Zr4InBiN2 (P-6m2, No. 187) | DFT-r2SCAN | L* value 81 | CIELAB red-green coordinate a* 1 | b* coordinate in CIELAB colour space 5 | chroma in the CIE L*a*b* colour space 6